First-principles data

At the HSE06 level, the BaCrF4(1 0 1) surface in I4/mcm, tetragonal (a half layer of Cr termination above F, from the bulk band edges) shows a surface EA of 1.18 eV.
At the PET-OMat-S (machine-learned potential) level, ScRh2PtB in P4/mmm (remark: without LO-TO splitting) shows a top zone-centre optical mode of 610 cm^-1.
According to r2SCAN, Y4C2TeS in P-6m2, hexagonal has an electric field gradient Vzz at C of 0.34 ×10²¹ V/m², an EFG asymmetry parameter η at the C site of 0.00, an electric field gradient Vzz at Te of 10.0 ×10²¹ V/m², an EFG asymmetry parameter η at the Te site of 0.00, an electric field gradient Vzz at S of 1.00 ×10²¹ V/m² and an EFG asymmetry parameter η at the S site of 0.00.
According to r2SCAN, Cu3Al in Pmmm, orthorhombic has a calculated VBM–CBM gap of 0.00 eV.
At the r2SCAN level, MgRhIn2 in Cmcm shows a Fermi-level density of states of 0.35 per eV per atom.
At the r2SCAN+U+rVV10 level, Tl3SrMn2Cl9 in P-3m1 shows a net magnetic moment μ of 0.00 μB per atom.
At the r2SCAN+rVV10 shifted to the HSE06 gap level, Rb3Pm2ErS6 in C2/m, monoclinic (remark: 4f levels left out) shows a threshold energy for direct absorption of 1 per micrometer of 3.70 eV, a calculated absorption onset energy minus bandgap of 0.55 eV, a threshold energy for direct absorption of 10 per micrometer of 3.79 eV, a linear absorption coefficient (direct transitions, 589 nm) of 0.00 per μm and a theoretical maximum power conversion efficiency of a 0.5 μm thick solar cell from direct absorption of 0.5 %.
At the r2SCAN+rVV10 with HSE06 band edges level, cubic YMg(110) on tetragonal Ga2AsP(100) [zincblende (110)] (remark: this method failed a lab check: a barrier's change between two metals on one substrate) shows a barrier height ΦBn of 0.705 eV and a barrier height ΦBp of 1.05 eV.
At the r2SCAN+rVV10 shifted to the HSE06 gap level, Cs2GeS4 in C2/m, monoclinic shows a threshold energy for direct absorption of 1 per micrometer of 3.82 eV, a calculated absorption onset energy minus bandgap of 0.40 eV, a threshold energy for direct absorption of 10 per micrometer of 4.12 eV, a linear absorption coefficient (direct transitions, 589 nm) of 0.00 per μm and a theoretical maximum power conversion efficiency of a 0.5 μm thick solar cell from direct absorption of 0.5 %.
According to r2SCAN+U and HSE06, CrV2MoO6 in R3 has a highest polar LO phonon frequency of 701 cm^-1.
According to r2SCAN, Ba3Mg4In2 in C2/m has an imaginary part of the interband dielectric function at 3 eV of 9.6 and an imaginary part of the interband dielectric function at 5 eV of 2.5.
According to HSE06, Be on Ga's site next to N on O's site in β-Ga2O3 in C2/m (remark: Be_Ga–N_O(+4) has rearranged away from the named sites; Be_Ga–N_O(+4) may not be converged; the host may rearrange around Be_Ga–N_O(+3); the host may rearrange around Be_Ga–N_O(+4)) has an ε(+4/+3) − Ev of 1.27 eV and an Ec − ε(+4/+3) of 2.91 eV.
At the vdW-DF3-opt2 level, Ba2Pt2RhAuB4 in C222, orthorhombic shows a calculated VBM–CBM gap of 0.00 eV.
According to r2SCAN+rVV10, non-crystalline Ge24As23Se25S28 (remark: a learned potential made the glass) has a mass per unit volume of 3.793 g/cc, an E of 19.3 GPa, a mean number of nearest neighbours of 2.69, a mean bond length of 2.354 angstrom and a formation energy per atom (E_form) of -0.149 eV per atom.
According to r2SCAN, TaPd4Cu3 in I4/mmm has a plasma frequency of 3.73 eV, an RMS Fermi velocity of 4.03 ×10⁵ m/s, a figure of merit ρ0λ of 15.3 ×10⁻¹⁶ Ω m², a minimum plasma frequency of 3.55 eV, a largest principal plasma frequency of 3.81 eV and a ρλ product along the best axis of 13.3 ×10⁻¹⁶ Ω m².
According to r2SCAN, CaTiSe2 in P2/c, monoclinic has a crystal density of 4.48 g/cc, a decomposition energy (negative if stable) of 93 meV per atom, a crystal binding energy relative to isolated atoms of 4.67 eV per atom and a density of states at the Fermi energy of 0.20 per eV per atom.